epsilon-FeSi (space group P2₁3, cubic) / r2SCAN meta-GGA / E_f: -0.28 eV per atom [expt.: formation enthalpy = -18.8 kcal/mol (293 K, aluminium solution calorimetry)]
Y₃Ag₃ZrTe₈ (space group R3̄m, rhombohedral) / r²SCAN+rVV10 / Ag-site V_zz: 0.40 ×10²¹ V/m² / asymmetry parameter of the electric field gradient at Ag: 0.24 / Y-site V_zz: 0.43 ×10²¹ V/m² / asymmetry parameter of the electric field gradient at Y: 0.38 / Zr-site V_zz: -1.61 ×10²¹ V/m² / asymmetry parameter of the electric field gradient at Zr: 0.00